| Formula | Symmetry | Theory | Remark | Heat of formation [eV atom⁻¹] |
|---|---|---|---|---|
| BiGaTeO6 | P312 | PBEsol | - | -1.42 |
| LaFeAs2 | Pmma | r2SCAN | - | -0.93 |
| KTaP2O6(P2O7) | P2_12_12_1 | r2SCAN | - | -2.50 |
| PbSnCdTe3 | Imm2 | r2SCAN | - | -0.38 |
| As2Se2S | R-3m | r2SCAN+rVV10 | - | -0.11 |
| BaAu2SnS4 | Pban | r2SCAN | - | -0.87 |
| WPt2Ni | I-4m2 | PBEsol | - | -0.23 |
| benitoite (BaTiSi3O9) | - | vdW-DF2 | - | -3.16 |
| ZrAg5O3 | P31m | PBEsol | - | -0.79 |
| Mg2La4TlGaN2 | I4/mmm | PBEsol | - | -0.76 |
| Ho5In3 | I4/mcm | r2SCAN | - | -0.53 |
| CsGdZnTe3 | Cmcm | r2SCAN+rVV10 | - | -1.30 |
| BiMgO(PO4) | P2_1/c | r2SCAN | - | -2.37 |
| Ti3S | Cmcm | r2SCAN | - | -0.92 |
| ordered W0.5Mo0.5Se2 | Cmm2 | r2SCAN+rVV10 | - | -0.68 |
| C4H10Cl4S2Te | P2_1 | r2SCAN+rVV10 | - | -0.33 |
| Ge2Te2S | Fdd2 | r2SCAN+rVV10 | - | -0.14 |
| TiSn3S5Te3 | P3m1 | rev-vdW-DF2 | - | -0.50 |
| LiScPtSn | F-43m | PBEsol | - | -0.96 |
| Mo8Ni | I4/mmm | r2SCAN+rVV10 | - | 0.13 |
| LuMgHf2O5N | P2_1 | r2SCANh | - | -3.24 |
| InGa2N2Sb | P3m1 | MS-B86bl | doubtful: it includes the strain energy of another functional's geometry | 0.20 |
| GaAsSe3 | P3m1 | r2SCAN+rVV10 | - | -0.35 |
| Li2LaNpO6 | R-3 | r2SCAN | - | -2.85 |
| ordered InAs0.25Sb0.75 | I-42m | MACE-MPA-0 (machine-learned potential) | - | -0.14 |
| In2PBi | I-42d | PET-OMAD-S (machine-learned potential) | - | -0.04 |
| RbSn2Br5 | I4/mcm | r2SCAN+rVV10, corrected for spin-orbit coupling | - | -1.15 |
| CsCaInBr2Cl4 | C2 | PBEsol | - | -1.77 |
| Mg5SSe4 | I4/mmm | HSE06 | - | -1.43 |
| TaV2Mo6 | P-1 | r2SCAN | - | -0.08 |
| Sc2Pd11AuIn2 | I4/mmm | PET-OMat-S (machine-learned potential) | - | -0.67 |
| full-Heusler Fe2TiSi | - | r2SCAN | - | -0.53 |